SevenNet-0 (machine-learned potential) run on NbMnFeAl [F-43m], (110) surface, 10.4 Å film finished: surface energy = 2.0 J/m²
r2SCAN+D3(BJ)-ATM+SOC run on TaTi₄N₄ [I4/m], (100)-oriented surface, 13.3 Å thick film (remark: doubtful: it includes the strain energy of another functional's geometry) finished: surface energy = 2.7 J/m²
r2SCAN+rVV10 run on In₃Pd₂ [P-3m1], (01-12)-oriented surface finished: surface energy = 1.3 J/m²
MS1 run on NaAg2TlSe2 [P-3m1], (11-20) surface, 8.9 Å film (remark: doubtful: it includes the strain energy of another functional's geometry) finished: surface energy = 0.3 J/m²
r²SCAN run on Cs₄KSiBiAs₂ [P2₁/m], (10-1)-oriented surface finished: surface energy = 0.1 J/m²
r2SCAN+rVV10 run on ScRbF₄ [Pmmn], (201)-oriented surface finished: surface energy = 0.5 J/m²
r²SCAN run on YCoRu [Imma], (011) surface finished: surface energy = 1.8 J/m²
r²SCAN run on ZnPd₃Hf₂ [P4mm], (110)-oriented surface finished: surface energy = 1.6 J/m²
r2SCAN+rVV10 run on InMg₂AgSe₄ [Cm], (201)-oriented surface finished: surface energy = 0.6 J/m²
r²SCAN run on BeCuGePN₄ [I-4], (101)-oriented surface (remark: may be polar) finished: surface energy = 1.9 J/m²
PBEsol run on HfZr5N5 [C2/m], (100) surface, 14.5 Å film finished: surface energy = 3.1 J/m²
r²SCAN run on Zn₂SiO₄ phase II, (101)-oriented surface finished: surface energy = 1.1 J/m²